Compound; Space group; Functional; Remark; Result
Ba2Si3Ge; Imm2; PET-OMat-S (machine-learned potential); -; "conventional cell volume 318.1 Å³; number of formula units Z 2"
SnBi2Se2S; Imm2; DFT (PBE); -; volume of the conventional unit cell (12 atoms) 329.4 Å³
TaMoPt4; Pmmm; DFT (r2SCAN); -; "conventional cell volume 92.96 Å³; number of atoms in the cell 6"
Pb15Ti16ReO48; Cm; DFT (r2SCAN); -; conventional cell volume (Z = 2) 2107 Å³
rock-salt cesium hydride; -; DFT (r2SCAN); -; "volume of the conventional unit cell 259.5 Å³; number of formula units Z 4"
YRhPtSnSi; P4/nmm; DFT (r2SCAN); -; volume of the conventional unit cell (Z = 2) 186.8 Å³
TaMn4Ru; F-43m; BEEF-vdW; -; "cell volume 299.6 Å³; number of atoms in the cell 24"
Nb2AsP; Cc; DFT (r2SCAN); -; conventional cell volume (32 atoms) 535.6 Å³
KN2SO2F5; P21/m; r²SCAN+rVV10; -; "unit cell volume (Z = 2) 277.9 Å³; volume per atom 12.63 Å³"
PtCu3; P4/nmm; DFT (PBEsol); -; cell volume V (Z = 2) 98.74 Å³
H2SeO3; P1; rev-vdW-DF2; -; "unit cell volume (Z = 2) 131.3 Å³; volume per atom 10.94 Å³"
Na2CaHgF8; P2/m; DFT (r2SCAN); -; unit-cell volume (Z = 1) 158.8 Å³
Zn3CdAs8; P-3m1; DFT (LDA); -; "unit cell volume 224.4 Å³; number of formula units Z 1"
PbSnS2; Cm; rev-vdW-DF2; -; unit cell volume (24 atoms) 612.6 Å³
Mg3ZnS4; Cm; DFT (r2SCAN); -; "cell volume 349.1 Å³; number of atoms in the cell 16"
Cu3PS4 (copper thiophosphate); Pc; DFT (r2SCAN); -; "cell volume V (Z = 2) 285.4 Å³; volume per atom 17.84 Å³"
Ti4Co2LiIn4; P2/m; SevenNet-l3i5 (machine-learned potential); -; "conventional cell volume 198.0 Å³; number of formula units Z 1"
NiGaP; F-43m; DFT (PBEsol); -; volume of the unit cell (Z = 4) 165.8 Å³
Tl2NdPmSe4; P2/m; r²SCAN+rVV10; -; cell volume (8 atoms) 241.3 Å³
Y4GaN5; R3m; PET-MAD-S 1.6 (machine-learned potential); -; "volume of the conventional unit cell (hexagonal axes, 30 atoms) 507.8 Å³; volume per atom 16.93 Å³"
Cs2TaF4; Fmmm; DFT (PBEsol); doubtful: it relaxed to a cell whose proportions differ from the given one's by over 8%; "unit cell volume 548.2 Å³; number of formula units Z 4"
MgGeN2 (magnesium germanium nitride); R-3m; DFT (PBEsol); -; "cell volume (hexagonal axes) 113.6 Å³; number of formula units Z 3"
CrFe14Zn; Cmmm; DFT (r2SCAN); -; volume of the conventional unit cell (Z = 2) 380.5 Å³
Sr2ZrFeO6; Fm-3m; LAK; -; "conventional cell volume 502.0 Å³; number of atoms in the cell 40"